## Rb3OCl (R-3c)
DFT-r2SCAN results
E_form: -1.50 eV/atom

## delta-H₂Ti (Fm-3m)
DFT-PBE results
remark: without LO-TO splitting
highest-frequency Γ mode without LO–TO splitting: 1292 cm-1

## kesterite-type Cu₂NiS₄Sn
r2SCAN+rVV10 results
V/N: 18.8 Å³ per atom

## ScCu2Si2 (I4/mmm)
LAK results
electronic density of states near the Fermi level (within about 0.2 eV): 0.199 states/eV per atom

## L12 Ag₃Mg (Pm-3m), -1.6% biaxial strain parallel to (001)
DFT-PBE results
remark: doubtful
strain energy: 1.906 meV/atom

## F₄MgTl₂ (I4/mmm)
DFT-r2SCAN results
theoretical density: 7.40 g cm⁻³
decomposition energy (negative if stable): -6 meV/atom
energy of cohesion: 4.08 eV/atom

## HMnO₂ (Cm)
r2SCAN+U+rVV10 results
theoretical density: 3.98 g cm⁻³
decomposition energy (negative if stable): 39 meV/atom
observed: HMnO2 (phase not stated): density = 4.3 g/cm³

## CoFe₂Mn₃ (P3m1)
DFT-r2SCAN results
theoretical density: 7.34 g cm⁻³
energy of cohesion: 3.95 eV/atom
density of states at the Fermi energy: 0.58 per eV per atom

## GaN₄PRa₂ (I-4)
DFT-r2SCAN results
frequency of the highest optical mode at q = 0 neglecting LO–TO splitting: 910 cm-1
ν (strongest IR line): 836 cm-1
relative contribution of the strongest band to the total infrared intensity: 36 %
band strength A of the most intense infrared absorption: 3744 km/mol per formula unit
total IR intensity per unit volume: 82.63 km/mol per Å³

## GeNaO₄Rh (P-6)
DFT-r2SCAN results
mean linear thermal expansion coefficient at 300 K within the full quasi-harmonic approximation (r2SCAN): 9.0 ppm/K
fraction of the positive contribution to thermal expansion canceled by modes with negative Grüneisen parameters at 300 K (r2SCAN): 0.0 %

## beta-AlLi
DFT-PBEsol results
lattice parameter along the a axis: 6.320 Å
theoretical density: 1.785 g cm⁻³
mean nearest-neighbor separation: 2.736 Å
observed: a = 6.373 Å (cubic), density = 1.725 g/cm³ (δ, cubic)

## As₂Cl₂VZr, two-dimensional (2D) nanosheet
revPBE results
remark: doubtful
vacuum work function: 4.84 eV